Within r²SCAN, BaAu₈Zn₄ (No. 139) is found to have a plasma energy of 5.28 eV, a Fermi velocity vF (rms) of 8.57 ×10⁵ m/s, a ρ0 × λ of 15.8 ×10⁻¹⁶ Ω m², a smallest intraband plasma frequency of 4.81 eV, a ħω_p (max) of 5.50 eV and a resistivity scaling figure of merit ρλ for the best axis of 14.7 ×10⁻¹⁶ Ω m².
ZrCu (P21/m) was studied in r²SCAN, where its plasma energy equals 2.98 eV, its Fermi velocity vF (rms) equals 2.64 ×10⁵ m/s, its ρ0 × λ equals 15.6 ×10⁻¹⁶ Ω m², its smallest intraband plasma frequency equals 2.63 eV, its ħω_p (max) equals 3.39 eV and its resistivity scaling figure of merit ρλ for the best axis equals 12.1 ×10⁻¹⁶ Ω m².
Within r²SCAN, Cs₂Na(CO₃)₂ (No. 166) is found to have a plasma energy of 0.48 eV, a Fermi velocity vF (rms) of 0.40 ×10⁵ m/s, a ρ0 × λ of 92.3 ×10⁻¹⁶ Ω m², a smallest intraband plasma frequency of 0.18 eV, a ħω_p (max) of 0.58 eV and a resistivity scaling figure of merit ρλ for the best axis of 66.3 ×10⁻¹⁶ Ω m².
Within r²SCAN, TaFeGa (No. 74) is found to have a plasma energy of 3.56 eV, a Fermi velocity vF (rms) of 3.97 ×10⁵ m/s, a ρ0 × λ of 16.4 ×10⁻¹⁶ Ω m², a smallest intraband plasma frequency of 3.27 eV, a ħω_p (max) of 3.76 eV and a resistivity scaling figure of merit ρλ for the best axis of 14.8 ×10⁻¹⁶ Ω m².
MgAg₂Au₂ (No. 12) was studied in r²SCAN, where its plasma energy equals 8.08 eV, its Fermi velocity vF (rms) equals 12.8 ×10⁵ m/s, its ρ0 × λ equals 9.74 ×10⁻¹⁶ Ω m², its smallest intraband plasma frequency equals 7.71 eV, its ħω_p (max) equals 8.58 eV and its resistivity scaling figure of merit ρλ for the best axis equals 8.65 ×10⁻¹⁶ Ω m².
Within r²SCAN, Cu2GeS3 (P31m) is found to have a plasma energy of 1.22 eV, a Fermi velocity vF (rms) of 1.83 ×10⁵ m/s, a ρ0 × λ of 66.6 ×10⁻¹⁶ Ω m², a smallest intraband plasma frequency of 1.03 eV, a ħω_p (max) of 1.30 eV and a resistivity scaling figure of merit ρλ for the best axis of 58.9 ×10⁻¹⁶ Ω m².
Within r²SCAN, Y₂AsS (No. 166) is found to have a plasma energy of 4.99 eV, a Fermi velocity vF (rms) of 8.54 ×10⁵ m/s, a ρ0 × λ of 17.3 ×10⁻¹⁶ Ω m², a smallest intraband plasma frequency of 4.82 eV, a ħω_p (max) of 5.30 eV and a resistivity scaling figure of merit ρλ for the best axis of 15.7 ×10⁻¹⁶ Ω m².
LuPtAs (No. 194) was studied in r²SCAN, where its plasma energy equals 3.42 eV, its Fermi velocity vF (rms) equals 6.46 ×10⁵ m/s, its ρ0 × λ equals 28.3 ×10⁻¹⁶ Ω m², its smallest intraband plasma frequency equals 2.77 eV, its ħω_p (max) equals 4.44 eV and its resistivity scaling figure of merit ρλ for the best axis equals 16.3 ×10⁻¹⁶ Ω m².
Within r²SCAN, Ta₂Rh₃Zn (No. 164) is found to have a plasma energy of 2.61 eV, a Fermi velocity vF (rms) of 2.59 ×10⁵ m/s, a ρ0 × λ of 20.2 ×10⁻¹⁶ Ω m², a smallest intraband plasma frequency of 2.59 eV, a ħω_p (max) of 2.62 eV and a resistivity scaling figure of merit ρλ for the best axis of 19.7 ×10⁻¹⁶ Ω m².
Within r²SCAN, TaCo₅ (No. 65) is found to have a plasma energy of 3.92 eV, a Fermi velocity vF (rms) of 3.49 ×10⁵ m/s, a ρ0 × λ of 12.9 ×10⁻¹⁶ Ω m², a smallest intraband plasma frequency of 2.82 eV, a ħω_p (max) of 4.62 eV and a resistivity scaling figure of merit ρλ for the best axis of 9.67 ×10⁻¹⁶ Ω m².
Within r²SCAN, CaCuGe (No. 194) is found to have a plasma energy of 4.94 eV, a Fermi velocity vF (rms) of 6.42 ×10⁵ m/s, a ρ0 × λ of 14.0 ×10⁻¹⁶ Ω m², a smallest intraband plasma frequency of 3.50 eV, a ħω_p (max) of 5.52 eV and a resistivity scaling figure of merit ρλ for the best axis of 12.2 ×10⁻¹⁶ Ω m².
Y4Pd5Pt (C2/m) was studied in r²SCAN, where its plasma energy equals 3.51 eV, its Fermi velocity vF (rms) equals 4.61 ×10⁵ m/s, its ρ0 × λ equals 19.6 ×10⁻¹⁶ Ω m², its smallest intraband plasma frequency equals 3.07 eV, its ħω_p (max) equals 3.85 eV and its resistivity scaling figure of merit ρλ for the best axis equals 17.0 ×10⁻¹⁶ Ω m².
Within r²SCAN, MoPt₂Cu (No. 47) is found to have a plasma energy of 5.09 eV, a Fermi velocity vF (rms) of 5.05 ×10⁵ m/s, a ρ0 × λ of 10.7 ×10⁻¹⁶ Ω m², a smallest intraband plasma frequency of 3.82 eV, a ħω_p (max) of 6.85 eV and a resistivity scaling figure of merit ρλ for the best axis of 6.33 ×10⁻¹⁶ Ω m².
Within r²SCAN, MgZrPd₂Ag₂In₂ (No. 115) is found to have a plasma energy of 4.12 eV, a Fermi velocity vF (rms) of 5.99 ×10⁵ m/s, a ρ0 × λ of 18.9 ×10⁻¹⁶ Ω m², a smallest intraband plasma frequency of 3.53 eV, a ħω_p (max) of 4.38 eV and a resistivity scaling figure of merit ρλ for the best axis of 17.2 ×10⁻¹⁶ Ω m².
La₄Pd₁₂As (No. 229) was studied in r²SCAN, where its plasma energy equals 2.99 eV, its Fermi velocity vF (rms) equals 5.51 ×10⁵ m/s and its ρ0 × λ equals 31.4 ×10⁻¹⁶ Ω m².
MnAuTe₂ (No. 166) was studied in r2SCAN+rVV10, where its plasma energy equals 2.90 eV, its Fermi velocity vF (rms) equals 6.19 ×10⁵ m/s, its ρ0 × λ equals 36.9 ×10⁻¹⁶ Ω m², its smallest intraband plasma frequency equals 0.38 eV, its ħω_p (max) equals 3.54 eV and its resistivity scaling figure of merit ρλ for the best axis equals 24.8 ×10⁻¹⁶ Ω m².